Calculated properties

SevenNet-0 (machine-learned potential) gives Ir3Ga2Al (P4/mmm) a unit-cell volume of 85.10 Å³, a number of atoms in the cell of 6 and a volume per atom of 14.18 Å³.
BEEF-vdW gives Hf2CrSi6 (C222) a unit-cell volume (Z = 2) of 266.1 Å³.
DFT-PBEsol gives LaIr3Si2 (P6/mmm) a unit-cell volume of 99.43 Å³ and a number of atoms in the cell of 6.
DFT-PBEsol predicts that Lu2NO (R-3m) has a unit-cell volume (hexagonal axes, Z = 3) of 153.3 Å³.
DFT-r2SCAN predicts that LuIrB4 (Pbam) has a unit-cell volume (24 atoms) of 238.6 Å³.
DFT-PBEsol gives ZrTiSi4 (Pm) a unit-cell volume of 90.89 Å³, a number of formula units Z of 1 and a volume per atom of 15.15 Å³.
DFT-PBEsol gives SrVO3 (R-3m) a unit-cell volume (hexagonal axes, Z = 3) of 166.1 Å³.
DFT-HSE06 predicts that zinc blende CdSe has a unit-cell volume of 232.4 Å³ and a number of formula units Z of 4.
optB86b-vdW predicts that TiTaSi4 (F222) has a unit-cell volume of 344.4 Å³ and a number of atoms in the cell of 24.
DFT-PBEsol predicts that CaPtAs (Pmc21) has a unit-cell volume (Z = 4) of 250.7 Å³.
DFT-PBEsol predicts that AgAlS2 (P3m1) has a unit-cell volume (4 atoms) of 71.47 Å³ and a volume per atom of 17.87 Å³.
DFT-r2SCAN predicts that PbSi7 (P-43m) has a unit-cell volume of 177.0 Å³ and a number of atoms in the cell of 8.
r²SCAN+D4 predicts that KRbSr2Bi2 (P4mm) has a unit-cell volume of 279.8 Å³ and a number of atoms in the cell of 6.
DFT-PBEsol predicts that La2AuGe (Amm2) has a unit-cell volume (Z = 2) of 212.7 Å³.
DFT-r2SCAN predicts that MgSc6S8 (Fm-3m) has a unit-cell volume of 1121 Å³ and a number of atoms in the cell of 60.
r²SCAN+rVV10 gives MoSi2-type Au2Al (I4/mmm) a unit-cell volume of 97.14 Å³ and a number of formula units Z of 2.
DFT-r2SCAN predicts that AuRhO2 (P63/mmc) has a unit-cell volume of 101.6 Å³, a number of formula units Z of 2 and a volume per atom of 12.70 Å³.
DFT-PBE predicts that BaSrTi2O6 (P4mm) has a unit-cell volume (10 atoms) of 128.1 Å³.
r²SCAN+D4 gives C4S4F6 (P-1) a unit-cell volume (Z = 1) of 225.1 Å³ and a volume per atom of 16.08 Å³.
DFT-r2SCAN predicts that ReNiSn (P-43m) has a unit-cell volume (12 atoms) of 201.5 Å³.
DFT-r2SCAN gives HfTiV2N4 (R3m) a unit-cell volume (hexagonal axes, 24 atoms) of 230.5 Å³.
DFT (LDA) predicts that Te2AsPI2 (Pm) has a unit-cell volume (6 atoms) of 176.7 Å³.
DFT-PBEsol gives SrScAl2 (Amm2) a unit-cell volume of 197.1 Å³ and a number of formula units Z of 2.
DFT-r2SCAN gives stannite CuZn2InS4 (I-42m) a unit-cell volume of 325.9 Å³ and a number of formula units Z of 2.